DFT results

SnSe with Na impurities at 10^17.5 cm⁻³, grown at 520 °C under conditions corresponding to 1 on a scale from anion-poor (0) to anion-rich (1); our DFT code (r2SCAN); log₁₀(p/cm⁻³) 20.05; acceptor ionization energy 0.00104 eV; log10 of the compensating charge concentration in cm⁻³ 13.8; chemical-potential supersaturation -0.560 eV
ZnTe incorporating 10% CdTe and 10^17.9 phosphorus atoms per cm³, grown at 950 °C with anion share 0.48 under a hydrogen pressure of 10^−1 bar and subsequently heat-treated at 400 °C; HSE (33% exchange) defect energies with mass action; log₁₀(p/cm⁻³) 17.78; log10 of the compensating charge concentration in cm⁻³ 13.27; chemical-potential supersaturation -0.601 eV
GaP, doped with 10^18.8 cm⁻³ Be, grown at 1000 °C with anion share 0.5; our DFT code (r2SCAN); log₁₀(p/cm⁻³) 18.80; acceptor ionization energy 0.0392 eV; chemical-potential supersaturation -0.773 eV
InSe, doped with 10^17.6 cm⁻³ Zn, grown at 350 °C with anion share 0.75; VASP (PBEsol with hybrid band edges); log₁₀(p/cm⁻³) 14.83
crystal of SnO grown under hydrogen at 10^0 bar, anion share 1 and a temperature of 475 °C, with nitrogen doping of 10^17.65 per cm³; VASP (PBEsol with hybrid band edges) (remark: hydrogen from H2 or its compound with the anion, whichever gives it the lower chemical potential); log₁₀(p/cm⁻³) 17.63; acceptor ionization energy 0.0606 eV; log10 of the compensating charge concentration in cm⁻³ 12.07
silicon containing 10^20.47 boron atoms per cm³ and grown at 1200 °C; HSE (25% exact exchange in Si, 33% in Ge) defect energies with mass action; log₁₀(p/cm⁻³) 20.47; log10 of the compensating charge concentration in cm⁻³ 12.99; log₁₀ of the solute saturation concentration in cm⁻³ 19.68; chemical-potential supersaturation 0.465 eV
BP with Be impurities at 10^17.4 cm⁻³, grown at 1100 °C under conditions corresponding to 1 on a scale from anion-poor (0) to anion-rich (1); HSE (25% exact exchange, 33% in cubic BN) defect energies in mass action; log₁₀(p/cm⁻³) 17.27; log₁₀ of the solute saturation concentration in cm⁻³ 17.99; chemical-potential supersaturation -0.231 eV
ZnSe:Li (50% ZnTe, [Li] = 10^16 cm⁻³, growth temperature 600 °C, anion share 0.5); VASP (PBEsol with hybrid band edges); log₁₀(p/cm⁻³) 15.15; log10 of the compensating charge concentration in cm⁻³ 15.63; log₁₀ of the solute saturation concentration in cm⁻³ 19.89; chemical-potential supersaturation -0.614 eV